Calculations on rhombohedral Sb2Te3 in R-3m with r2SCAN yield an electron-phonon coupling strength calculated with r2SCAN at a hole concentration of 0.05 per atom of 0.337, a r2SCAN ω_ln for hole doping of 0.05 per atom of 6.8 meV, a superconducting T_c from an anisotropic r2SCAN calculation at a hole concentration of 0.05 per atom of 0.1 K and a superconducting T_c at 0.05 holes/atom (r2SCAN) of 0.0 K. Measurements on Sb2Te3 (monoclinic C2/m, metastable (quenched from high pressure)) find a superconducting temperature of 1.75 K (polycrystal, fully superconducting below this, ambient pressure).